DFT results

Crystal, Symmetry, Functional, Result
Li2CeUF8, "I-4, No. 82", r2SCAN+U, Ce local moment 0.96 Bohr magnetons; U local moment 2.51 Bohr magnetons
NaCaNpBr6, P-31c, r2SCAN+U, Np local moment 3.77 Bohr magnetons
K2CrSnBr6, P21/c, r2SCAN+U+rVV10, Cr local moment 3.57 Bohr magnetons
Fe5Co6Al, "Immm, No. 71", r²SCAN, Al local moment -0.09 Bohr magnetons
CsPbPuI6, P312, r2SCAN+rVV10, Pu local moment 4.93 Bohr magnetons
FeNi4Pt3, "C2/m, No. 12", r²SCAN, Fe local moment 3.23 Bohr magnetons
TaFeNiAl, "F-43m, No. 216", r²SCAN, Fe local moment 1.39 Bohr magnetons; Ni local moment 0.69 Bohr magnetons
Na2TlGdI6, "C2, No. 5", r2SCAN+rVV10, Gd local moment 7.01 Bohr magnetons
La2RuGe2, "C2/m, No. 12", r²SCAN, Ru local moment -0.04 Bohr magnetons
Ti5FeSb2, I4/mcm, r²SCAN, Fe local moment 2.29 Bohr magnetons
CoV2S4, "C2/m, No. 12", r²SCAN, Co local moment -2.25 Bohr magnetons; V local moment 1.56 Bohr magnetons
Ag4PuF10, "I4/m, No. 87", r²SCAN, Ag local moment -0.32 Bohr magnetons; Pu local moment 3.50 Bohr magnetons
Ac2PaN4, "Pbam, No. 55", r²SCAN, Pa local moment 0.09 Bohr magnetons
LiAmO2, "Pnma, No. 62", r²SCAN, Am local moment 5.37 Bohr magnetons
Ba4RhAu, "C2/c, No. 15", r2SCAN+rVV10, Rh local moment 0.03 Bohr magnetons
RbHgFe2Cl8, C2/m, r2SCAN+U+rVV10, Hg local moment -0.29 Bohr magnetons; Fe local moment 3.84 Bohr magnetons